DFT results

We ran HSE06 on SrGeH$_6$ (R$\bar{3}$m) and found that its calculated minimum vertical gap between the valence and conduction bands is 2.86 eV.
We ran HSE06 on BaLaFeO$_4$ (I4mm) and found that its calculated minimum vertical gap between the valence and conduction bands is 3.48 eV, its volumetric mass density is 6.45 g/cm^3 and its E$_{hull}$ (compound itself excluded from the hull) is 46 meV/atom.
We ran r2SCAN+D4 on CuNbBr$_5$Cl (P1) and found that its calculated minimum vertical gap between the valence and conduction bands is 1.46 eV.
When sodalite-type LaB$_3$C$_3$ is calculated with r²SCAN, the calculated minimum vertical gap between the valence and conduction bands is 1.72 eV.
We ran HSE06 on SnTa$_2$O$_6$ (P$\bar{3}$1m) and found that its calculated minimum vertical gap between the valence and conduction bands is 3.24 eV.
When SiS$_2$ (Pnma) is calculated with HSEsol, the calculated minimum vertical gap between the valence and conduction bands is 3.09 eV, the volumetric mass density is 2.32 g/cm^3 and the E$_{hull}$ (compound itself excluded from the hull) is 62 meV/atom. In the lab, SiS2 (Ibam) shows a density of 2020 kg/m³ (298 K).
When AgAuGa2Te4 (I-4) is calculated with HSE06, the calculated minimum vertical gap between the valence and conduction bands is 0.68 eV.
We ran r2SCAN+U on KNiO$_2$ (C2/m) and found that its calculated minimum vertical gap between the valence and conduction bands is 1.14 eV.